Computed values

At the r²SCAN+rVV10 level, Cl5LiMgTl2 (Cmc2_1) shows an E_form of -1.74 eV per atom.
At the r2SCAN level, Mg2O12Zr5 (P-1) shows an E_form of -3.55 eV per atom.
At the r2SCAN level, O6PoPtRa (P312) shows an E_form of -1.33 eV per atom.
According to HSE06, Sc4RhCo2Mg (R-3m) has an E_form of -0.35 eV per atom.
According to PBEsol, CuPTe3 (Cmc2_1) has an E_form of 0.12 eV per atom.
At the r2SCAN level, CaRu2Ta (P4/mmm) shows an E_form of -0.21 eV per atom.
According to LDA, Ge4MnSSe4 (R3m) (remark: not the ground state; doubtful: it includes the strain energy of another functional's geometry) has an E_form of -0.21 eV per atom.
At the r2SCAN level, CaZn3In (Cmme) shows an E_form of -0.29 eV per atom.
According to rVV10, F2InTl (Imma) has an E_form of -1.81 eV per atom.
According to rev-vdW-DF2, CdGeIn2O5 (P3m1) has an E_form of -1.30 eV per atom.
At the r2SCAN level, Ir2NbRh (P4/mmm) shows an E_form of -0.65 eV per atom.
According to r2SCAN, Ni2ScSn2Zr (R3m) has an E_form of -0.69 eV per atom.
According to rev-vdW-DF2, InN5Sc3Y (Imm2) (remark: doubtful: it includes the strain energy of another functional's geometry) has an E_form of -1.59 eV per atom.
According to PBEsol, ZrTiS2 (Pmmn) (2 + 2 superlattice) has an E_form of -1.63 eV per atom.
In experiments on Si3Ta5 (I4/mcm), the formation enthalpy is -76 kcal/mol (298 K). At the vdW-DF3-opt2 level, tetragonal Si3Ta5 shows an E_form of -0.60 eV per atom.
According to r2SCAN, Al3Mo (P6_3/mmc) has an E_form of -0.17 eV per atom.